Simulation summary

formula	space group	method	cell volume V [Å³]	number of atoms in the cell
TiSbCO5	C2/m, no. 12	r2SCAN+U+rVV10	429.4	32